TiNb2Mo3 in Cmmm, no. 65 by PET-OMat-S (machine-learned potential) → volume of the conventional unit cell (12 atoms) 199.1 Å³, volume per atom 16.59 Å³
Cd3In2Cl8 in C2/m by r²SCAN+rVV10 → volume of the conventional unit cell (Z = 2) 755.3 Å³, volume per atom 29.05 Å³
Ta2Ru2CN3 in C2/m, no. 12 by MACE-MPA-0 (machine-learned potential) (remark: doubtful: it relaxed to a cell whose proportions differ from the given one's by over 8%) → conventional cell volume 170.8 Å³, number of atoms in the cell 16, volume per atom 10.67 Å³
Ba2Zn2As2O in I4/mmm by r²SCAN → cell volume V 327.1 Å³, number of atoms in the cell 14